formula, space group, case, method, remark, result
purple plague (AuAl₂), "Fm3̄m, No. 225", (001) in-plane biaxial strain of -1.2%, SevenNet-l3i5 (machine-learned potential), -, "energy relative to the unstrained cell 1.320 meV/atom; mean in-plane stress, positive in tension -0.944 GPa"
PtF4, I41md, +0.75% uniaxial strain along [110], BLYP, -, "energy relative to the unstrained cell -0.254 meV/atom; uniaxial stress, positive in tension -0.014 GPa"
CoGaNi₂, "P4/mmm, No. 123", "-3% [001] uniaxial strain, lateral dimensions fixed", HSE06, doubtful, "energy relative to the unstrained cell -5.256 meV/atom; uniaxial stress, positive in tension -7.093 GPa"
InLiSSe, "I2₁2₁2₁, No. 24", "+3% [100] uniaxial strain, lateral dimensions fixed", PBEsol, -, "energy relative to the unstrained cell 2.859 meV/atom; uniaxial stress, positive in tension 1.258 GPa"
S₃Te₄Zn₇, "Imm2, No. 44", [001]–[100] shear strain: +4.5%, Stillinger-Weber (force field), -, energy relative to the unstrained cell 5.653 meV/atom; shear stress 1.619 GPa
IGZO, "R3m, No. 160", (0001) in-plane biaxial strain of -2%, r2SCAN, -, "energy relative to the unstrained cell 9.331 meV/atom; mean in-plane stress, positive in tension -6.481 GPa"
CdCu₂S₂SiTe₂, "C2, No. 5", "+2% [001] uniaxial strain, lateral dimensions fixed", PBEsol, -, "energy relative to the unstrained cell 2.544 meV/atom; uniaxial stress, positive in tension 1.782 GPa"
B₅N₄P, "I4̄, No. 82", uniaxial [001] strain of +2.4%, PBEsol, -, "energy relative to the unstrained cell 6.835 meV/atom; uniaxial stress, positive in tension 13.50 GPa"
GePt₂SiTi₂, "R3m, No. 160", "-2.25% [0001] uniaxial strain, lateral dimensions fixed", r2SCAN, -, "energy relative to the unstrained cell 8.692 meV/atom; uniaxial stress, positive in tension -7.168 GPa"
Ge₃PbSi₃Sn, "Pm, No. 6", (001) in-plane biaxial strain of -0.8%, GFN1-xTB (tight binding), -, "energy relative to the unstrained cell 0.994 meV/atom; mean in-plane stress, positive in tension -0.741 GPa"
AgAu₈, "I4/mmm, No. 139", uniaxial [110] strain of -1%, r2SCAN, "doubtful: the k-mesh, or the interpolation on it, may be too coarse", "energy relative to the unstrained cell 0.764 meV/atom; uniaxial stress, positive in tension -1.431 GPa"
CdGa₄P₄Se, "R3m, No. 160", "+1% [0001] uniaxial strain, lateral dimensions fixed", r2SCAN+SOC, -, "energy relative to the unstrained cell 1.129 meV/atom; uniaxial stress, positive in tension 1.664 GPa"
cubic Laves phase Au₂Pb, -, (001) in-plane biaxial strain of -0.5%, EAM (force field), -, "energy relative to the unstrained cell 0.305 meV/atom; mean in-plane stress, positive in tension -0.466 GPa"
PbO2, I41/amd, +2% biaxial strain in the (100) plane, MACE-MPA-0 (machine-learned potential), -, "energy relative to the unstrained cell 6.004 meV/atom; mean in-plane stress, positive in tension 2.700 GPa"
In3Al2P2Sb3, R3m, "+3% uniaxial strain along [1-100], other dimensions held", PET-OMat-S (machine-learned potential), -, "energy relative to the unstrained cell 5.669 meV/atom; uniaxial stress, positive in tension 2.007 GPa"
cubic calcium hexafluorozirconate, -, (001) in-plane biaxial strain of +1.6%, PBEsol, -, "energy relative to the unstrained cell 4.688 meV/atom; mean in-plane stress, positive in tension 2.303 GPa"
S₂Se₂Te₂W₃, "P3m1, No. 156", (0001) in-plane biaxial strain of -1%, vdW-DF-cx, -, "energy relative to the unstrained cell 3.117 meV/atom; mean in-plane stress, positive in tension -2.317 GPa"
LuMoO4Cl, P-1, +2% biaxial strain in the (001) plane, optPBE-vdW, -, "energy relative to the unstrained cell 5.848 meV/atom; mean in-plane stress, positive in tension 2.821 GPa"
SrCaAl2Si2O8F2, C2, "-2.25% biaxial strain in the (010) plane, other dimensions held", PET-OMAD-S (machine-learned potential), -, "energy relative to the unstrained cell 10.80 meV/atom; mean in-plane stress, positive in tension -7.285 GPa"
Ba₃Ni₄O₈Sr, "Imm2, No. 44", uniaxial [001] strain of -0.5%, rigid-ion Morse (force field), doubtful: it relaxed to a cell whose proportions differ from the given one's by over 8%, "energy relative to the unstrained cell 0.094 meV/atom; uniaxial stress, positive in tension -0.357 GPa"
indium vanadate-V, -, "(001)-plane biaxial strain: +3%, cell clamped out of plane", PBEsol, -, "energy relative to the unstrained cell 21.35 meV/atom; mean in-plane stress, positive in tension 9.462 GPa"
zincblende mercury selenide, "F4̄3m, No. 216", (111) in-plane biaxial strain of -1%, PBEsol, -, "energy relative to the unstrained cell 1.545 meV/atom; mean in-plane stress, positive in tension -0.837 GPa"
chalcopyrite copper gallium sulfide, -, (001) in-plane biaxial strain of +1.5%, LDA, -, "energy relative to the unstrained cell 2.737 meV/atom; mean in-plane stress, positive in tension 1.616 GPa"
hexagonal boron nitride, -, uniaxial [112̄0] strain of +1%, GFN1-xTB (tight binding), -, "energy relative to the unstrained cell 2.186 meV/atom; uniaxial stress, positive in tension 7.476 GPa"